Simulation summary

| crystal | space group | system | functional | result |
|---|---|---|---|---|
| As4Ba3Cd2 | C2/m, monoclinic | (010) surface, outermost layer As4Ba3Cd2, subsurface As4Ba3Cd2 | r2SCAN+rVV10 | tensile surface stress averaged over directions 0.4 N/m |
| RuAl (111) [Pm-3m]/HfS2 (0001) [P-3m1] stack | - | - | r2SCAN+rVV10 | shortest distance across 2.17 Å; interface dipole -0.517 eV |
| Co5Ni | Amm2, orthorhombic | - | r2SCAN | magnetic moment 1.59 μB/atom |
| InGa3N4 | P-43m | N vacancy | r2SCAN with HSE06 band edges | zero phonon line (electron capture at charge +2) 1.85 eV; relaxation energy (electron capture at charge +2) 0.65 eV; mean phonon energy (electron capture at charge +2) 36 meV; lower bound on the Huang Rhys factor (electron capture at charge +2) 17.9; classical barrier to nonradiative capture (electron capture at charge +2) 0.55 eV; emission peak if radiative (electron capture at charge +2) 1.20 eV |